At the r²SCAN+rVV10 level, glassy Se-Sb-As (27 at.% Sb and 18 at.% As, balance Se) (remark: a learned potential made the glass) shows a phonon entropy Sph (T = 300 K) of 5.28 k_B per atom and a ZPVE of 23.2 meV atom⁻¹.

At the r²SCAN+rVV10 level, glassy Si-Te-S (31 at.% Te and 23 at.% S, balance Si) (remark: a learned potential made the glass) shows a phonon entropy Sph (T = 300 K) of 3.79 k_B per atom and a ZPVE of 44.3 meV atom⁻¹.

According to r²SCAN+rVV10, glassy (Ti0.85Hf0.15)O2 (remark: a learned potential made the glass) has a phonon entropy Sph (T = 300 K) of 2.10 k_B per atom and a ZPVE of 74.0 meV atom⁻¹.

According to r²SCAN+rVV10, glassy Hf22Al18.8O33.2N26 (remark: a learned potential made the glass) has a phonon entropy Sph (T = 300 K) of 2.10 k_B per atom and a ZPVE of 78.0 meV atom⁻¹.

At the r²SCAN+rVV10 level, glassy IZO (Zn:In = 67:33) (remark: a learned potential made the glass) shows a phonon entropy Sph (T = 300 K) of 2.83 k_B per atom and a ZPVE of 57.6 meV atom⁻¹.

According to r²SCAN+rVV10, glassy SiC2.448 (2.052 g/cc) (remark: a learned potential made the glass) has a phonon entropy Sph (T = 300 K) of 1.27 k_B per atom and a ZPVE of 121 meV atom⁻¹.

According to r²SCAN+rVV10, glassy Hf21.6La17O46.6N14.7 (remark: a learned potential made the glass) has a phonon entropy Sph (T = 300 K) of 2.83 k_B per atom and a ZPVE of 59.1 meV atom⁻¹.

At the DFT (r2SCAN) level, melt-quenched amorphous Fe-B-Ta (24 at.% B and 10 at.% Ta, balance Fe) (remark: a learned potential made the glass) shows a phonon entropy Sph (T = 300 K) of 3.02 k_B per atom and a ZPVE of 50.5 meV atom⁻¹.

At the r²SCAN+rVV10 level, glassy S-As (23 at.% As, balance S) (remark: a learned potential made the glass) shows a phonon entropy Sph (T = 300 K) of 4.03 k_B per atom and a ZPVE of 40.0 meV atom⁻¹.

According to r²SCAN+rVV10, glassy indium zinc gallium tin oxide (In0.64Zn0.21Ga0.09Sn0.06O1.425) (remark: a learned potential made the glass) has a phonon entropy Sph (T = 300 K) of 2.68 k_B per atom and a ZPVE of 60.7 meV atom⁻¹.

According to r²SCAN+rVV10, amorphous As17Ge15Sb5Te63 (remark: a learned potential made the glass) has a phonon entropy Sph (T = 300 K) of 5.66 k_B per atom and a ZPVE of 20.4 meV atom⁻¹.

At the DFT (r2SCAN) level, melt-quenched amorphous Mo7Ge3 (remark: a learned potential made the glass; some cells are partly ordered) shows a phonon entropy Sph (T = 300 K) of 3.92 k_B per atom and a ZPVE of 32.3 meV atom⁻¹.

According to r²SCAN+rVV10, glassy niobium lanthanum hafnium oxide (Nb0.37La0.36Hf0.27O2.005) (remark: a learned potential made the glass) has a phonon entropy Sph (T = 300 K) of 2.62 k_B per atom and a ZPVE of 64.1 meV atom⁻¹.

At the r²SCAN+rVV10 level, glassy tin indium silicon zinc oxide (Sn0.57In0.2Si0.14Zn0.09O1.81) (remark: a learned potential made the glass) shows a phonon entropy Sph (T = 300 K) of 2.38 k_B per atom and a ZPVE of 71.8 meV atom⁻¹.

According to r²SCAN+rVV10, glassy Si0.934B0.066:H (24 at.% H, 1.995 g/cc) (remark: a learned potential made the glass; the alloy has partly unmixed) has a phonon entropy Sph (T = 300 K) of 2.04 k_B per atom and a ZPVE of 97.5 meV atom⁻¹.

At the r²SCAN+rVV10 level, amorphous Hf60W40 oxide (remark: a learned potential made the glass; the cells have voids) shows a phonon entropy Sph (T = 300 K) of 2.53 k_B per atom and a ZPVE of 71.4 meV atom⁻¹.